Computed values

Ba2BiSbO6 (Fm-3m) by PET-OMat-S+D3(BJ) (machine-learned potential) => cell volume 640.8 Å³, number of formula units Z 4
wurtzite AlN (P63mc) by PBE => cell volume 42.67 Å³, number of atoms in the cell 4
monoclinic Ga₅P₂N₂As (Cm) by PET-MAD-S 1.6 (machine-learned potential) => cell volume (20 atoms) 332.2 Å³
trigonal Ta₂CdC (P-3m1) by PBEsol => cell volume (Z = 2) 121.5 Å³
monoclinic BiVO₄ (bismuth vanadate) (P2₁/m) by r²SCAN => cell volume 151.4 Å³, number of atoms in the cell 12
orthorhombic Ba₂MgZrS₅ (Cmc2₁) by r²SCAN+rVV10 => cell volume 910.4 Å³, number of formula units Z 4, volume per atom 25.29 Å³
monoclinic KSbS₂ (C2/c) by r²SCAN => cell volume 477.6 Å³, number of formula units Z 4
monoclinic Ag₂Au₃Zn₈ (C2/m) by r²SCAN => cell volume 416.5 Å³, number of formula units Z 2
rhombohedral K₃Ag₃Sb₂ (R-3m) by PBEsol => cell volume (hexagonal axes, 24 atoms) 717.0 Å³, volume per atom 29.87 Å³
LuTaO4 (P-4m2) by PBE => cell volume 68.13 Å³, number of formula units Z 1
Y2O2ClI (P4mm) by PBEsol => cell volume (6 atoms) 122.6 Å³, volume per atom 20.44 Å³
orthorhombic K₂AgP (Cmcm) by PET-OMAD-S (machine-learned potential) => cell volume 436.4 Å³, number of formula units Z 4
rhombohedral Na₄ZnP₂ (R-3m) by r²SCAN => cell volume (hexagonal axes) 517.6 Å³, number of formula units Z 3, volume per atom 24.65 Å³
cubic BaSnN₃ (Pm-3m) by LDA => cell volume (5 atoms) 73.57 Å³, volume per atom 14.71 Å³
CaCdGe2N4 (Pc) by r²SCAN+rVV10 => cell volume (Z = 2) 213.6 Å³
tetragonal AgInSnS₄ (P4₁22) by r²SCAN => cell volume 633.9 Å³, number of formula units Z 4, volume per atom 22.64 Å³
tetragonal IrPtSi₄ (I4₁/amd) by r²SCAN => cell volume (Z = 4) 373.7 Å³
orthorhombic MgZr₈ (Cmcm) by PBEsol => cell volume (Z = 4) 801.4 Å³, volume per atom 22.26 Å³
Rh2GeS5 (C2) by r²SCAN+rVV10 => cell volume (160 atoms) 2950 Å³, volume per atom 18.44 Å³
orthorhombic Ca₄TeSeF₄ (Cmmm) by PET-OMAD-S (machine-learned potential) => cell volume (Z = 2) 359.6 Å³
monoclinic Cu₇Zn (P2/m) by GFN1-xTB (tight binding) => cell volume 117.2 Å³, number of formula units Z 1
cubic MgTiAuZn (F-43m) by MS2 => cell volume 260.8 Å³, number of formula units Z 4
Cu3Ag (P-6m2) by PBEsol => cell volume 51.43 Å³, number of formula units Z 1
HfSnS4 (C2/m) by rev-vdW-DF2 => cell volume 272.8 Å³, number of atoms in the cell 12